DFT results

Task: estimate the SevenNet-l3i5+D3(BJ) (machine-learned potential) result for LiAuO<sub>2</sub> (C2/m, monoclinic).
Answer: unit-cell volume (Z = 2) 90.95 Å³